formula	symmetry	method	CIELAB lightness	a* coordinate in CIELAB color space	b* (CIELAB color)	chroma (C*ab)
Sr3Ni4In4	I-43m	DFT (r2SCAN)	78	-2	7	7
Zr10Ga3Sb3	P-62m	DFT (r2SCAN)	78	-3	5	6
Ag3ZnAl6	P-3m1	DFT (r2SCAN)	93	0.00	0.00	0.00
Y2TiIr4Ge3	P-4m2	DFT (r2SCAN)	73	-1	-2	2